Computed values

At the r2SCAN meta-GGA level, HgZr(AsO<sub>4</sub>)<sub>2</sub> (#12) shows a cell volume (24 atoms) of 380.4 Å³.

At the SevenNet-0 (machine-learned potential) level, Ta<sub>2</sub>O<sub>5</sub> (#59) shows a conventional cell volume of 198.2 Å³, a number of atoms in the cell of 14 and a volume per atom of 14.16 Å³.

According to DFT (PBEsol), chalcopyrite AgGaSe<sub>2</sub> has a unit cell volume (Z = 4) of 389.0 Å³.

At the GFN1-xTB (tight binding) level, Pb4ZnSe2Te3 (R3m) shows a volume of the unit cell (hexagonal axes) of 828.9 Å³ and a number of formula units Z of 3.

According to SevenNet-l3i5 (machine-learned potential), HfTi3O8 (Immm) has a unit cell volume (48 atoms) of 537.7 Å³.

According to PET-OMAD-S (machine-learned potential), ZnHgSe2 (P-4m2) has a volume of the unit cell of 101.5 Å³, a number of atoms in the cell of 4 and a volume per atom of 25.37 Å³.

According to DFT (PBEsol), CaTaNbIr<sub>3</sub> (#139) has a unit cell volume (Z = 4) of 403.3 Å³ and a volume per atom of 16.80 Å³.

According to PET-OMat-S (machine-learned potential), BaSrGa<sub>6</sub>AlIn (#44) has a conventional cell volume of 949.3 Å³ and a number of formula units Z of 4.

At the rev-vdW-DF2 level, 1T-TaS<sub>2</sub> shows a volume of the conventional unit cell (3 atoms) of 57.26 Å³.

According to HSE06 hybrid DFT, Mg<sub>3</sub>CdO<sub>4</sub> (#47) has a conventional cell volume of 82.97 Å³ and a number of formula units Z of 1.

At the DFT (PBEsol) level, ordered In<sub>0.75</sub>Al<sub>0.125</sub>Ga<sub>0.125</sub>As<sub>0.75</sub>P<sub>0.25</sub> (#139) shows a unit cell volume of 674.5 Å³ and a number of atoms in the cell of 32.

According to DFT-LDA, IrCu<sub>3</sub> (#225) has a unit cell volume of 189.1 Å³ and a number of atoms in the cell of 16.